| Crystal | Space group | Method | Result |
|---|---|---|---|
| antiferroelectric orthorhombic sodium metaniobate | #57 | BEEF-vdW | unit cell volume (Z = 8) 497.2 Å³ |
| Sc4Bi3SbSe4 | I4mm | N12 | unit cell volume 571.8 Å³; number of atoms in the cell 24 |
| K40Cu7PO16Se8 | #42 | DFT-r2SCAN | unit cell volume 7808 Å³; number of formula units Z 4 |
| GaSr2VO6 | #123 | DFT-PBEsol | unit cell volume (Z = 1) 115.1 Å³; volume per atom 11.51 Å³ |
| Sc3As2Se | C2/c | PET-OMat-S (machine-learned potential) | unit cell volume (Z = 4) 495.4 Å³ |
| S (elemental sulfur) | #152 | PET-OMat-S+D3(BJ) (machine-learned potential) | cell volume V (3 atoms) 68.92 Å³; volume per atom 22.97 Å³ |
| Sc2N | P63mc | MACE-MPA-0 (machine-learned potential) | conventional cell volume (6 atoms) 97.70 Å³ |
| NaBa4CuC2O10 | #121 | r2SCAN+D3(BJ)+SOC | unit cell volume (Z = 2) 516.8 Å³ |
| Cs5Cd2Tl10 | #12 | r2SCAN+rVV10 | volume of the conventional unit cell 1293 Å³; number of formula units Z 2 |
| Mg5HgS3Te3 | P3m1 | DFT-PBEsol | cell volume V 336.6 Å³; number of atoms in the cell 12; volume per atom 28.05 Å³ |
| W2S3Se | #10 | r2SCAN+D3(BJ) | volume of the conventional unit cell 223.4 Å³; number of formula units Z 2 |
| K4AcNp3O12 | #12 | r2SCAN+U | unit cell volume (40 atoms) 662.0 Å³ |
| In4Al2PN5 | #156 | r2SCAN+rVV10 | cell volume (12 atoms) 180.8 Å³ |
| ZrW3TiC5 | R3m | SevenNet-l3i5 (machine-learned potential) | volume of the conventional unit cell (hexagonal axes, Z = 3) 329.3 Å³ |
| ordered Si0.5Ge0.5 | #8 | CHGNet 0.3.0 (machine-learned potential) | unit cell volume (20 atoms) 441.3 Å³ |
| ordered Mg0.5Hg0.5Zr8C4Te3 | #174 | DFT-r2SCAN | cell volume 1754 Å³; number of atoms in the cell 96 |
| BiNiWO6 | C2/m | PBE+U | unit cell volume 468.0 Å³; number of formula units Z 4 |
| SrBi2O4 | C2/m | r2SCAN+rVV10 | unit cell volume (28 atoms) 497.3 Å³; volume per atom 17.76 Å³ |
| WNi4 | I4/m | MEAM (force field) | unit-cell volume (10 atoms) 116.6 Å³; volume per atom 11.66 Å³ |
| CuSn2 | #58 | DFT-PBEsol | unit cell volume 130.4 Å³; number of formula units Z 2 |
| LaRh2Cu4 | I4/mmm | DFT-r2SCAN | cell volume V 212.8 Å³; number of atoms in the cell 14 |
| MgZnPbSnS4 | #10 | DFT-PBEsol | conventional cell volume 164.7 Å³; number of atoms in the cell 8 |
| TaRuSi | Pnma | DFT-PBEsol | conventional cell volume (12 atoms) 173.4 Å³ |
| NaInO2 (sodium indate) | #166 | PBEsol+U | unit cell volume (hexagonal axes) 151.3 Å³; number of atoms in the cell 12 |